Calculated properties

At the DFT-HSE06 level, a strontium vacancy in Ca3SrO4 [No. 221] (remark: further charges may be stable) shows a transition level (+2/0) above Ev of 0.43 eV, a transition level (+2/0) below Ec of 4.60 eV, an acceptor level (0/-1) above Ev of 0.83 eV, an acceptor level (0/-1) below Ec of 4.20 eV, a double acceptor level (-1/-2) above Ev of 1.07 eV and a double acceptor level (-1/-2) below Ec of 3.96 eV.
According to PBE0, fluorine at an interstitial site in α-quartz silicon dioxide (remark: F_i(+1) can rearrange into a lower defect; F_i can rearrange into a lower defect) has a donor level (+1/0) above Ev of 1.27 eV.